Calculated properties

[r2SCAN meta-GGA] O6 Sr2 Te1 Zn1 in #12: density ρ = 6.13 g/cm^3, energy relative to the most stable decomposition products = 6 meV atom⁻¹, cohesive energy of the solid = 4.67 eV/atom
[r2SCAN meta-GGA] Cu3 Ni1 Pd1 in #2: density of states at the Fermi level = 0.48 per eV per atom
[DFT (PBEsol)] Cu1 Ni1, (001) slab, film thickness ca. 8 Å, Miller–Bravais indices {10-11} in the hexagonal parent, Pt substitution at the outermost Cu positions (remark: doubtful: the cells may differ in a second way, such as a distortion that only some of them made, so their differences needn't come from the stated change): avg. NN distance r_NN = 2.443 Å, thickness between the outermost atoms = 6.279 Å, distance from a substituent to the closest unsubstituted atom of the slab = 2.447 Å
[HSE06 hybrid DFT] K1 P15 in #2: calculated band gap in the presence of spin-orbit coupling = 1.99 eV; vs experiment: band gap = 1.8 eV (single crystal, photoluminescence band peak)
[r²SCAN+U+rVV10 and HSE06] MoCl3 in P-31c: static dielectric constant ε_0 = 4.9
[r²SCAN+rVV10] glassy Si0.74B0.14Al0.12O1.87 (remark: a learned potential made the glass; this method failed its lab check; its conductivities tend to be low): thermal conductivity (Allen-Feldman, 300 K) = 0.883 W/(m·K), heat diffusivity at room temperature = 0.512 mm²/s
[r2SCAN meta-GGA] Ag4 Cd1 Ge2 S7 in #9, tin atom occupying a germanium lattice site (SnGe) (site 2 of 2), 1 out of 4: ΔE_sub = -0.12 eV
[HSE06+BSE] B1 N1 in #187, [1-100] axis strained uniaxially by -4.5%: ground-state direct-exciton binding energy = 0.662 eV, first bright exciton energy E_X = 5.176 eV, refractive index at 589 nm including excitonic effects = 2.171; vs experiment: unstrained B1 N1 (hexagonal, P63/mmc): exciton binding energy = 130 meV; unstrained B1 N1 (phase not stated): refractive index = 2.1 (long-wavelength electronic limit)